First-principles data

- vanadium oxide (V3O4) (Cmmm): r2SCAN+U (remark: the magnetic order is undecided) total spin moment 0.00 μB per formula unit
- rubidium lead bromide (RbPbBr3) (Cmcm): r2SCAN+rVV10 total spin moment 0.00 μB per formula unit
- Ti-Co-Ir-Al compound TiCo3Ir2Al2 (P-4m2): r2SCAN total spin moment 4.73 μB per formula unit
- cerium copper germanide (Ce3Cu4Ge4) (Immm): r2SCAN total spin moment 0.00 μB per formula unit